First-principles data

| Formula | Symmetry | Functional | Hole mass (along c) [m_e] |
|---|---|---|---|
| KU2(PO4)3 | R-3c | r2SCAN+U | 38 |